CeLi3P2 in No. 164
functional: r2SCAN
shortest Li–P bond length: 2.52 Å
shortest Li–Li distance: 2.61 Å
shortest Ce–P bond length: 3.01 Å

TcSeS in No. 216
functional: r2SCAN
shortest Tc–S bond length: 2.30 Å
shortest Tc–Se bond length: 2.63 Å